Simulation summary

Calculations on a silicon-on-magnesium antisite defect (SiMg) in magnesium metasilicate orthopyroxene (Wyckoff 8c, x = 0.14, y = 0.12, z = 0.15) with r²SCAN with HSE06 band edges (remark: further charges may be stable) yield a FWHM at 300 K of the luminescence from hole capture by a centre of charge 0 of 0.90 eV.
Calculations on cobalt replacing barium (CoBa) in Ba2OSe in Pmn2_1, orthorhombic (on the 2a site, fractional coordinates 0, 0.07, 0) with r²SCAN+rVV10 with HSE06 band edges (remark: further charges may be stable) yield a FWHM at 300 K of the luminescence from hole capture by a centre of charge -1 of 0.44 eV.
With r²SCAN with HSE06 band edges, we obtain for F vacancy in matlockite-type SrClF in P4/nmm a FWHM at 300 K of the luminescence from hole capture by a centre of charge 0 of 0.65 eV.
Calculations on a missing potassium atom (VK) in potassium fluorogermanate in P-3m1, trigonal with r²SCAN with HSE06 band edges (remark: further charges may be stable) yield a PL band width W(300 K) for electron capture by the 0 state of 0.90 eV.
With r²SCAN with HSE06 band edges, we obtain for O vacancy in YScO3 in P63cm (site 6c at 0.36 0 0.44) (remark: further charges may be stable) a FWHM at 300 K of the luminescence from hole capture by a centre of charge +1 of 0.63 eV.
Calculations on a missing platinum atom (VPt) in platinum(IV) sulfide in R-3m, rhombohedral with r²SCAN+rVV10 with HSE06 band edges yield a FWHM at 300 K of the luminescence from hole capture by a centre of charge -1 of 0.25 eV.
With r²SCAN with HSE06 band edges, we obtain for N on S's site in Na2Ba2UO2S4 in P-1 (site 2i at 0.1 0.2 0.62) a PL band width W(300 K) for electron capture by the 0 state of 0.45 eV.
With r²SCAN with HSE06 band edges, we obtain for the magnesium interstitial (Mg_i) in diamond (carbon) (remark: further charges may be stable) a PL band width W(300 K) for electron capture by the +2 state of 0.67 eV.
Calculations on chlorine replacing oxygen (ClO) in zirconium molybdate in C2/m, monoclinic (Wyckoff position 4i (0.39, 0, 0.63)) with r²SCAN+rVV10 with HSE06 band edges yield a FWHM at 300 K of the luminescence from hole capture by a centre of charge 0 of 0.70 eV.
With r²SCAN with HSE06 band edges, we obtain for Se on O's site in La2SiO4Se in Pbcm (site 8e at 0.45 0.23 0.62) (remark: further charges may be stable) a PL band width W(300 K) for electron capture by the +1 state of 0.55 eV.
With r²SCAN with HSE06 band edges, we obtain for Cl on O's site in Li8Ta2O9 in P-1 (site 2i at 0.42 0.36 0.06) (remark: further charges may be stable) a FWHM at 300 K of the luminescence from hole capture by a centre of charge 0 of 0.73 eV.
With r²SCAN with HSE06 band edges, we obtain for a missing oxygen atom (VO) in Mg3ZnO4 in Cm, monoclinic (on the 2a site, fractional coordinates 0.3, 0, 0.3) (remark: further charges may be stable) a FWHM at 300 K of the luminescence from hole capture by a centre of charge +1 of 0.65 eV.